- NaCl-type YbAs: DFT (r2SCAN) ε″ (interband, 0.5 eV) 32, ε″ (interband, 0.75 eV) 23, ε″ (interband, 1 eV) 15, ε″ (interband, 1.25 eV) 8.3, ε″ (interband, 1.5 eV) 6.3, ε″ (interband, 2 eV) 5.4
- Rh2ErB2C (I4/mmm, #139): DFT (r2SCAN) ε″ (interband, 0.5 eV) 21, ε″ (interband, 0.75 eV) 24, ε″ (interband, 1 eV) 27, ε″ (interband, 1.25 eV) 23, ε″ (interband, 1.5 eV) 20, ε″ (interband, 2 eV) 18
- LaCoRh2B (P4/mmm): DFT (r2SCAN) ε″ (interband, 0.5 eV) 11, ε″ (interband, 0.75 eV) 11, ε″ (interband, 1 eV) 15, ε″ (interband, 1.25 eV) 19, ε″ (interband, 1.5 eV) 24, ε″ (interband, 2 eV) 28
- Pt6CuGa (Fm-3m): DFT (r2SCAN) ε″ (interband, 0.5 eV) 64, ε″ (interband, 0.75 eV) 98, ε″ (interband, 1 eV) 78, ε″ (interband, 1.25 eV) 46, ε″ (interband, 1.5 eV) 30, ε″ (interband, 2 eV) 27
- SnAu5Ag6 (Immm, #71): DFT (r2SCAN) ε″ (interband, 0.5 eV) 116, ε″ (interband, 0.75 eV) 48, ε″ (interband, 1 eV) 26, ε″ (interband, 1.25 eV) 19, ε″ (interband, 1.5 eV) 15, ε″ (interband, 2 eV) 7.8
- CrCo5Ga4 (P4/mmm): DFT (r2SCAN) ε″ (interband, 3 eV) 17, ε″ (interband, 5 eV) 9.8
- Mg2BaLi2Ge2 (R-3m, #166): DFT (r2SCAN) ε″ (interband, 0.5 eV) 0.43, ε″ (interband, 0.75 eV) 0.49, ε″ (interband, 1 eV) 2.3, ε″ (interband, 1.25 eV) 9.9, ε″ (interband, 1.5 eV) 14, ε″ (interband, 2 eV) 16
- Ba2In (I4/mmm): DFT (r2SCAN) ε″ (interband, 3 eV) 5.3, ε″ (interband, 5 eV) 2.6